Calculated properties

Within r²SCAN+rVV10, AgCu2TaS4 in P-42m is found to have a magnetic moment per atom of 0.00 μB per atom.